Computed values

r2SCAN+rVV10 predicts that VMoS<sub>4</sub> [P-6m2] has a bulk modulus K of 54 GPa.
r²SCAN predicts that Ni<sub>3</sub>In<sub>4</sub> [C2/m] has a bulk modulus K of 89 GPa.
PBEsol gives SnGe2STe2 [P3m1] a bulk modulus K of 44 GPa.
r²SCAN gives LiIrSn<sub>2</sub> [Fm-3m] a bulk modulus K of 116 GPa.
r²SCAN gives Y<sub>3</sub>Ag<sub>2</sub>Au [P4/mmm] a bulk modulus K of 79 GPa.
r²SCAN gives NbNi<sub>4</sub>Al<sub>5</sub> [P4/mmm] a bulk modulus K of 171 GPa.
PET-OMat-S (machine-learned potential) gives MgNa<sub>2</sub>SnS<sub>4</sub> [I-4] (remark: doubtful: it relaxed to a cell whose proportions differ from the given one's by over 8%) a bulk modulus K of 28 GPa.
SevenNet-l3i5 (machine-learned potential) gives Li<sub>5</sub>AgO<sub>4</sub> [C2/m] a bulk modulus K of 69 GPa.
r²SCAN gives BaCa<sub>3</sub>Pd [Pm-3m] a bulk modulus K of 24 GPa.
r²SCAN gives KMoSbO<sub>5</sub> [P2<sub>1</sub>/c] a bulk modulus K of 28 GPa.
r2SCAN+rVV10 predicts that In<sub>3</sub>SbTe<sub>2</sub> [Immm] has a bulk modulus K of 54 GPa.
r²SCAN predicts that ScAu<sub>2</sub>Zn [Fm-3m] has a bulk modulus K of 122 GPa.
PBEsol predicts that CsHgFCl<sub>2</sub> [P2<sub>1</sub>/m] has a bulk modulus K of 14 GPa.
r²SCAN gives V2W2Mo3 [C2/m] a bulk modulus K of 265 GPa.
r²SCAN gives SrMgZnF6 [P-31c] a bulk modulus K of 74 GPa.
r²SCAN predicts that Bi3TiTaO9 [P21] has a bulk modulus K of 78 GPa.
MACE-MPA-0 (machine-learned potential) predicts that TaW<sub>7</sub> [P4/mmm] has a bulk modulus K of 358 GPa.
r²SCAN predicts that AgCuTh2N2Te2 [P-4m2] has a bulk modulus K of 78 GPa.
r²SCAN gives IrPd<sub>5</sub> [Cmmm] a bulk modulus K of 201 GPa.
r2SCAN+U+rVV10 gives LiVF<sub>6</sub> [P2<sub>1</sub>] a bulk modulus K of 19 GPa.
PET-OMAD-S (machine-learned potential) gives AgCuZnSiSe<sub>4</sub> [I-4] a bulk modulus K of 66 GPa.
PBEsol predicts that AgPt [P4/nmm] has a bulk modulus K of 187 GPa.
r2SCAN+rVV10 predicts that PdTi<sub>3</sub>Se<sub>6</sub> [R-3] has a bulk modulus K of 65 GPa.
r²SCAN predicts that LaPd<sub>3</sub>Au<sub>2</sub> [P6/mmm] has a bulk modulus K of 134 GPa.